First-principles data

DFT-r2SCAN gives ScNb2Ru5B2 (Cmmm) a reflectance at 450 nm of 57 %, a reflectance at 550 nm of 56 %, a reflectance at 633 nm of 57 % and a reflectance at 650 nm of 56 %.